YFe6Al6 in Immm by r2SCAN meta-GGA => average Bader volume of Y 14.5 Å³, average Bader volume of Fe 17.0 Å³, average Bader volume of Al 11.3 Å³
Br6KNaPu in #163 by r2SCAN+U => average Bader volume of K 23.2 Å³, average Bader volume of Na 9.8 Å³, average Bader volume of Pu 19.3 Å³, average Bader volume of Br 44.7 Å³
Ag4Ba2GaIn3 in #115 by r2SCAN meta-GGA => average Bader volume of Ba 28.3 Å³, average Bader volume of Ag 26.0 Å³, average Bader volume of In 26.1 Å³, average Bader volume of Ga 23.4 Å³
SrSn3Cl8 in Pm-3m by r2SCAN+rVV10 => average Bader volume of Sr 18.4 Å³, average Bader volume of Sn 21.9 Å³, average Bader volume of Cl 29.4 Å³